First-principles data

With r2SCAN meta-GGA, we obtain for Ca$_{2}$RuP$_{4}$ (space group P2$_{1}$/c, No. 14) a C$_{44}$ of 65.5 GPa, a C$_{55}$ of 36.1 GPa, a C$_{66}$ of 37.9 GPa, a C$_{15}$ of 2.9 GPa, a C$_{25}$ of -3.9 GPa and a C$_{35}$ of -0.7 GPa.
With r2SCAN+rVV10, we obtain for Cs6PdSb2 (space group R-3m) an electric field gradient V$_{zz}$ at Pd of -12.1 ×10²¹ V/m², an electric field gradient asymmetry η at the palladium nucleus of 0.00, an absolute value of the nuclear quadrupole coupling constant of palladium of 193 MHz, a frequency of the uppermost Pd NQR line of 58.0 MHz, an electric field gradient V$_{zz}$ at Sb of 5.71 ×10²¹ V/m² and an electric field gradient asymmetry η at the antimony nucleus of 0.00.
Calculations on Pnma K$_{2}$SO$_{4}$(100) on P6$_{3}$/mmc MoSe$_{2}$(0001) with r2SCAN+rVV10 yield a W$_{sep}$ of 0.181 J m⁻², a smallest cross-interface atomic separation of 3.31 angstrom and a dipole-induced potential shift at the interface of -0.234 eV.
With r2SCAN with HSE06 band edges, we obtain for interstitial Mg in Ca2Mg(PO4)2·2H2O (space group P-1) (in the growth that favours it most) (remark: further charges may be stable) a charge-state +2 formation energy (E$_{F}$ at the VB maximum) of -2.32 eV, a charge-state +1 formation energy (E$_{F}$ at the VB maximum) of 2.73 eV and a charge-state 0 formation energy (E$_{F}$ at the VB maximum) of 5.81 eV.
Calculations on Cd4HgSSe4 (space group R3m) (+1.6% biaxial strain in the (0001) plane, other dimensions held) with r2SCAN meta-GGA yield a lowest zone-center optical phonon frequency (negative if imaginary) of 20.55 1/cm.
With r2SCAN meta-GGA, we obtain for ordered Mg$_{0.25}$Zn$_{0.75}$S (space group Amm2, No. 38) a lowest zone-center optical phonon frequency (negative if imaginary) of 32.96 1/cm, an isotropic average of the lattice thermal conductivity tensor at room temperature of 10.40 W/m-K and a mean κ$_{lat}$ of the monoisotopic crystal at room temperature of 10.72 W/m-K.
Calculations on Fe$_{2}$Ni (space group Pnma, No. 62) with r2SCAN meta-GGA yield an electric field gradient V$_{zz}$ at Ni of 0.83 ×10²¹ V/m², an electric field gradient asymmetry η at the nickel nucleus of 0.73, an absolute value of the nuclear quadrupole coupling constant of nickel of 3.24 MHz and a frequency of the uppermost Ni NQR line of 1.76 MHz.
Calculations on Sc$_{2}$MgRh$_{4}$Ga (space group R$\bar{3}$m, No. 166) with r2SCAN meta-GGA yield a CIE L* of 74, a CIE 1976 a* coordinate of 7, a b* of 3 and a chroma C* of 8.
With r2SCAN meta-GGA, we obtain for Ca$_{2}$LaCu$_{2}$GaO$_{7}$ (space group Ima2, No. 46) a separation of the two highest valence bands in the VBM spin channel of 0.00 eV.
With r2SCAN meta-GGA, we obtain for CaFeOSe (space group Pnma, No. 62) a separation of the two highest valence bands in the VBM spin channel of 0.00 eV.
Calculations on Nb$_{2}$Mo$_{5}$ (space group I4/mmm, No. 139) (+1.6% uniaxial strain along [110]) with SG4 yield a density of electronic states g(E) within roughly 0.2 eV on either side of the Fermi level of 0.538 states/eV per atom.
With HSE06 + spin-orbit coupling, we obtain for mobile electrons in BaZnO$_{2}$ (space group Cmcm, No. 63) a Seebeck coefficient (1e+18 cm⁻³ doping, 900 K) of -506 μV K⁻¹, a Seebeck coefficient (1e+19 cm⁻³ doping, 900 K) of -311 μV K⁻¹ and a Seebeck coefficient (1e+20 cm⁻³ doping, 900 K) of -139 μV K⁻¹.
With r2SCAN meta-GGA, we obtain for ordered Ga$_{0.25}$Al$_{0.25}$In$_{0.5}$As$_{0.5}$P$_{0.25}$Sb$_{0.25}$ (space group Pm, No. 6) a D$_{calc}$ of 4.932 g cm⁻³, an average nearest-neighbour interatomic distance of 2.511 angstrom, a unit-cell parameter a of 7.300 angstrom, a unit-cell edge length b of 4.225 angstrom, a lattice parameter c of 7.305 angstrom and a conventional unit cell angle β of 110.0 deg.
With r2SCAN+U, an upper bound, we obtain for MoO$_{3}$ (space group Cc, No. 9) an energy gain from the polar distortion of 26.7 meV atom⁻¹ and a barrier height ΔE for switching the polarization from +P to −P of 44.8 meV atom⁻¹.
Calculations on ScTiAg (space group Cmcm, No. 63) with r2SCAN meta-GGA yield a Sc 3d PDOS at E$_{F}$ (states/eV/Sc atom) of 0.90, a Ti 3d PDOS at E$_{F}$ (states/eV/Ti atom) of 0.99 and an Ag 4d PDOS at E$_{F}$ (states/eV/Ag atom) of 0.067.
Calculations on NaSrBiCl₆ (space group P-31c) with r2SCAN shifted to the HSE06 gap + spin-orbit coupling yield a photon energy hν at the 1 per micron onset of direct absorption of 4.01 eV, a theoretical energy difference ΔE (absorption onset minus band gap) of 0.01 eV, a photon energy hν at the 10 per micron onset of direct absorption of 4.01 eV, a linear absorption coefficient (direct transitions, 589 nm) of 0.00 per μm and a theoretical maximum power conversion efficiency of a 0.5 μm thick solar cell from direct absorption of 0.0 %.
With r2SCAN meta-GGA, we obtain for La$_{4}$RhAgAu$_{2}$ (space group R$\bar{3}$m, No. 166) a DOS at the Fermi level (SOC included) of 0.83 per eV per atom.
With r2SCAN meta-GGA, we obtain for ZrTiNi (space group Pnma, No. 62) an unscreened free-electron (Drude) plasma energy of 2.63 eV, a smallest principal value of unscreened ħω_p of 2.49 eV, a lowest plasmon frequency of 15.61 eV, a solar absorptance of an opaque sample of 44 %, a visible light transmission (VLT) through a 10 nm film of 21 % and a width of the photon-energy range with hyperbolic dispersion of 0.00 eV.
With r2SCAN meta-GGA, we obtain for BaLa$_{2}$PtO$_{5}$ (space group P4/mbm, No. 127) (at 300 K) a cubic force at classical thermal amplitudes (% of harmonic) of 16, a four-phonon scattering as a percentage of all scattering of heat-carrying phonons of 11 and a Wigner coherence term as a percentage of total κ$_{L}$ of 17.
Calculations on LaTiS$_{3}$ (space group Pnma, No. 62) with HSE06 hybrid DFT yield a theoretical E$_{g}$ (direct) of 1.25 eV.
With r2SCAN meta-GGA, we obtain for MoTc$_{2}$C$_{2}$ (space group P$\bar{6}$m2, No. 187) a modulus of elasticity in shear of 231 GPa and a Young modulus of 571 GPa.
With r2SCAN+rVV10, we obtain for InSbTe$_{2}$ (space group R3m, No. 160) a phonon mean free path at 50% cumulative lattice thermal conductivity at room temperature (BTE, r2SCAN) of 4.7 nm, a τ$_{4ph}$⁻¹/τ$_{tot}$⁻¹ for heat-carrying modes (r2SCAN-BTE, T = 300 K) of 18.3 % and an isotope effect P = κ$_{pure}$/κ$_{nat}$ − 1 on the lattice thermal conductivity at room temperature in vdW-corrected r2SCAN of 0.21 %.
Calculations on a La-on-Sr substitution in SrYF$_{5}$ (space group C2/c, No. 15) (in the growth that favours it most) with r2SCAN with HSE06 band edges yield an energy of defect formation with the Fermi level at the gap centre of -2.63 eV.
Calculations on In$_{4}$Al$_{2}$N$_{5}$P (space group P3m1, No. 156) with PET-MAD-S 1.6 (machine-learned potential) (remark: without LO-TO splitting) yield a top zone-centre optical mode of 783 1/cm.